Calculated properties

Task: estimate the AMSET without the carriers' screening of phonons (r2SCAN's bands fitted to HSE06's, with spin-orbit coupling) result for zirconium(IV) sulfide (ZrS<sub>2</sub>) (P-3m1).
Answer: hole mobility at p = 10¹⁹ cm⁻³ and 600 K (AMSET) 10 cm²/(V s)